compound & symmetry & functional & EFG V$_{zz}$ (Sc) [×10²¹ V/m²] & electric field gradient asymmetry η at the scandium nucleus & absolute value of eQV_zz/h at the scandium nucleus [MHz] & highest nuclear quadrupole resonance frequency of scandium [MHz] \\
\hline
ScMg$_{8}$Pt$_{6}$ & R$\bar{3}$, rhombohedral & DFT (r2SCAN) & 4.86 & 0.00 & 25.8 & 5.54 \\